Simulation summary

1. Ag1 Ca1 Pt1 in Imma, No. 74: r2SCAN bare intraband plasma frequency ħω_p 4.35 eV, minimum Drude plasma frequency over polarization directions 4.24 eV, lowest bulk plasmon energy 9.04 eV, negative of the ratio of the real to the imaginary part of the permittivity at 633 nm 0.52, percentage of solar radiation absorbed by an opaque slab 39 %, light transmittance τ_v of a 10 nm layer 35 %
2. Ba2ZnBi5 in I4mm: r2SCAN+rVV10 calculated bandgap 0.00 eV
3. Ga2 Y3 Zn1 in P-3m1, No. 164, neutral missing yttrium atom (next to 5 Ga and 3 Zn), 36-site supercell, all Δμ = 0 relative to the elemental phases: PBEsol defect formation enthalpy ΔH_f 2.07 eV
4. ZrNCl in Pmmn: HSE06 calculated monolayer energy gap 2.93 eV
5. MoVAl6 in P4/mmm: HSE06 ΔE_f -0.33 eV per atom
6. Sc6Co16Si7 in Fm-3m: r2SCAN average volume per atom 12.7 A^3/atom
7. I1 N3 Rb2 in P4/mbm, No. 127: HSE06 calculated bandgap 5.32 eV
8. O7 Sc2 Ti2 in C2/m, No. 12: r2SCAN effective hole mass along a direction 22° from the a axis 0.88 mₑ, hole mass 22° off the ab-plane normal 3.8 mₑ, effective hole mass parallel to b 4.7 mₑ
9. As1 K1 Li2 in Pmmn, No. 59, free holes: r2SCAN+SOC Seebeck coefficient S at T = 600 K and doping concentration 1e+18 cm⁻³ 604 uV/K, Seebeck coefficient S at T = 600 K and doping concentration 1e+19 cm⁻³ 406 uV/K, Seebeck coefficient S at T = 600 K and doping concentration 1e+20 cm⁻³ 211 uV/K, Seebeck coefficient S at T = 600 K and doping concentration 1e+21 cm⁻³ 57 uV/K
10. Al2 Ge1 S1 in I-42d, No. 122, ε_biax = -1.5% in the (110) plane, all other strains zero: r2SCAN (remark: without LO-TO splitting) top zone-centre optical mode 410 cm-1
11. GaBAs2 in R3m, at 7.5 GPa: AM05 softest optical mode frequency at q = 0 (negative if unstable) 76.34 cm-1
12. δ-WC: r2SCAN shear modulus G 297 GPa, Young's modulus E 715 GPa; vs measured: shear modulus 270 GPa (ceramic, typical value), Young's modulus 700 GPa (hexagonal)
13. Cu3 In1 Se4 in I-42m, No. 121: r2SCAN interband ε_2 at 0.5 eV 20, interband ε_2 at 0.75 eV 23, interband ε_2 at 1 eV 7.6, interband ε_2 at 1.25 eV 3.3, interband ε_2 at 1.5 eV 1.2, interband ε_2 at 2 eV 0.52
14. Al11 Cu5 Li16 in F-43m, No. 216: r2SCAN average volume per atom 14.3 A^3/atom
15. non-crystalline Se0.37Ge0.33S0.3: r2SCAN+rVV10 (remark: a learned potential made the glass) ρ 3.52 g/cm^3
16. MgSiO3 post-perovskite in Cmcm, -2% biaxial strain in the (001) plane: SCAN+rVV10 median optical excitation energy 14.83 eV